Simulation summary

We ran GGA-PBE on Mg₂SO in P4/mmm and found that its volume of the conventional unit cell is 56.44 Å³, its number of formula units Z is 1 and its volume per atom is 14.11 Å³.
When WNb₂VC₄ in Pmm2 is calculated with MACE-MPA-0 (machine-learned potential), the volume of the conventional unit cell (8 atoms) is 86.15 Å³.